Q: What does DFT-r2SCAN give for V<sub>12</sub>CoSn<sub>3</sub> (Pmmm, no. 47)?
A: The nearest-neighbour spacing d(V–V) is 2.21 Å, the V–Co nearest-neighbor distance is 2.57 Å and the V–Sn nearest-neighbor distance is 2.72 Å.

Task: estimate the HSE06+D3(BJ) result for ordered Al<sub>2</sub>Se<sub>1.5</sub>S<sub>1.5</sub> (Cm, no. 8).
Answer: bulk elastic modulus 50 GPa

Q: What does r2SCAN+rVV10 give for Pa<sub>2</sub>SeBr<sub>8</sub> (C2/m, no. 12)?
A: The number of 6d electrons per protactinium atom in filled states is 2.6, the number of 5f electrons per protactinium atom in filled states is 1.7, the centroid of the occupied Pa 5f PDOS (E<sub>VBM</sub> = 0) is -1.60 eV, the number of 4p electrons per selenium atom in filled states is 4.2, the centroid of the occupied Se 4p PDOS (E<sub>VBM</sub> = 0) is -1.16 eV and the number of 4p electrons per bromine atom in filled states is 5.1.

Task: estimate the r2SCAN+SOC result for HfTi2Zn2Al2 (Cm) (Cm order with 50% unlike pairs) (remark: doubtful: it includes the strain energy of another functional's geometry).
Answer: relative energy E<sub>rel</sub> (reference: Cmmm ordering) 1.643 meV per atom

Q: What does r2SCAN+rVV10 and r2SCAN give for NaGaCl<sub>4</sub> (P2<sub>1</sub>2<sub>1</sub>2<sub>1</sub>, no. 19)?
A: The elastic tensor component C<sub>44</sub> is 6.8 GPa, the elastic tensor component C<sub>55</sub> is 8.9 GPa and the elastic tensor component C<sub>66</sub> is 8.1 GPa.

Task: estimate the r2SCAN shifted to the HSE06 gap result for Co<sub>2</sub>Sn<sub>3</sub>S<sub>3</sub> (R-3, no. 148).
Answer: computed absorption threshold measured from the band-gap energy 0.32 eV, photon energy at which the direct absorption coefficient reaches 10 μm⁻¹ 1.80 eV, direct optical absorption coefficient α at λ = 589 nm 31 per μm and ideal PCE at 0.5 μm absorber thickness (direct transitions only) 22.5 %

Q: What does DFT-r2SCAN give for Zr<sub>4</sub>CoPt (P4/mcc, no. 124)?
A: The bulk elastic modulus is 115 GPa.

Task: estimate the DFT-PBEsol result for HfTiSi (P-62m, no. 189).
Answer: wavenumber of the lowest-lying optical phonon at the Brillouin zone centre (negative if imaginary) 119.8 cm^-1, 300 K lattice-scattering resistivity in the basal plane 57.49 uOhm cm, phonon-induced electrical resistivity in the c direction at room temperature 12.83 uOhm cm, e-ph coupling constant 0.171 and electronic MFP λ<sub>e</sub> (T = 300 K) 8.864 nm